{"formula": "NiGe2", "sg": "Fm-3m", "xc": "r²SCAN", "bulk elastic modulus [GPa]": 123}
{"formula": "Au2Sr2AsP", "sg": "Amm2", "xc": "GGA-PBEsol", "density [g/cm³]": 7.609, "mean distance to the closest neighbouring atom [Å]": 2.637, "mean interatomic distance between phosphorus and its 2 nearest neighbouring atoms [Å]": 2.379, "mean interatomic distance between arsenic and its 2 nearest neighbouring atoms [Å]": 2.495}
{"formula": "Nb2ZrHfSi2", "sg": "I4mm", "xc": "r2SCAN+SOC", "DOS within ~0.4 eV of EF [states/eV per atom]": 0.467}
{"formula": "Li2BaMg2Ge2", "sg": "R-3m", "xc": "r²SCAN", "Im ε_inter at ħω = 0.5 eV": 0.43, "Im ε_inter at ħω = 0.75 eV": 0.49, "Im ε_inter at ħω = 1 eV": 2.3, "Im ε_inter at ħω = 1.25 eV": 9.9, "Im ε_inter at ħω = 1.5 eV": 14, "Im ε_inter at ħω = 2 eV": 16}
{"formula": "ZnTiInScN", "sg": "Pmmm", "xc": "r²SCAN", "DOS within ~0.4 eV of EF [states/eV per atom]": 0.613, "Sc2TiZnN–In2TiZnN mixing energy (P4/mmm endmembers as reference) [meV atom⁻¹]": -56.35}
{"formula": "BaI2", "sg": "P-62m", "xc": "r2SCAN and r2SCAN+rVV10", "largest electro-optic tensor element rij [pm/V]": 0.82, "maximum electro-optic figure of merit n³r [pm/V]": 7.03, "largest n³r divided by the dielectric constant along the field [pm/V]": 0.69}
{"formula": "Au3Pd2La", "sg": "Imm2", "xc": "r²SCAN", "La 5d projected DOS at the Fermi level (states/eV per La atom)": 0.22, "La 4f projected DOS at the Fermi level (states/eV per La atom)": 0.038, "Pd 4d projected DOS at the Fermi level (states/eV per Pd atom)": 0.094, "Au 5d projected DOS at the Fermi level (states/eV per Au atom)": 0.030}
{"formula": "Pt12Hf3Sc", "sg": "P4/mmm", "xc": "r²SCAN", "reflectivity at 450 nm [%]": 58, "reflectivity at 550 nm [%]": 53, "reflectivity at 633 nm [%]": 60, "reflectivity at 650 nm [%]": 60}
{"formula": "TaYN2O", "sg": "P4mm", "case": "under 5 GPa pressure", "xc": "HSE", "a [Å]": 3.946, "c-axis lattice parameter [Å]": 4.159, "density [g/cm³]": 8.047, "mean distance to the closest neighbouring atom [Å]": 2.014, "smallest first-neighbour distance of oxygen [Å]": 1.863, "longest O–X distance (X = first-shell neighbor) [Å]": 1.863}
{"formula": "Ga2PbI6", "sg": "R3", "xc": "r2SCAN+rVV10", "energy above hull (E_hull) [meV atom⁻¹]": 0.0, "cohesive energy [eV/atom]": 2.59, "density [g/cm³]": 5.06, "spin-orbit-corrected formation energy per atom [eV/atom]": -0.568}
{"formula": "C2H10Cl2N2", "sg": "P2_1/c", "xc": "r2SCAN+rVV10", "main component Vzz of the EFG tensor at C [×10²¹ V/m²]": 3.61, "η of the EFG at C": 0.40, "main component Vzz of the EFG tensor at N [×10²¹ V/m²]": 2.52, "η of the EFG at N": 0.11, "magnitude of the N quadrupole coupling constant [MHz]": 1.25, "highest NQR transition frequency for N [MHz]": 0.969}
{"formula": "ordered W0.5Mo0.5F3", "sg": "R-3", "xc": "r2SCAN+U", "square root of the per-axis mean-square displacement (MSD) of W at 298 K [Å]": 0.084, "square root of the per-axis mean-square displacement (MSD) of Mo at 298 K [Å]": 0.085, "square root of the per-axis mean-square displacement (MSD) of F at 298 K [Å]": 0.126}